DFT results

| crystal | space group | system | method | result |
|---|---|---|---|---|
| Sr$_{3}$AlAs$_{3}$ | Cmce | As 3d5/2 core level | HSE06 | binding energy relative to the valence band maximum 38.97 eV |
| 2H-WTe$_{2}$ | - | Te 3d core level, reference: NiTe2, in space group 164 | r²SCAN | binding energy relative to the valence band maximum 572.63 eV; core-level binding energy shift 0.01 eV; initial-state contribution to the core-level shift -0.76 eV; final-state contribution to the core-level shift 0.77 eV |
| rhombohedral Sb2Te3 | R-3m | Te 3d5/2 core level | HSE06 | binding energy relative to the valence band maximum 569.46 eV |
| GaAl$_{3}$O$_{6}$ | P$\bar{1}$ | Ga 2p3/2 core level | HSE06 | binding energy relative to the valence band maximum 1112.25 eV |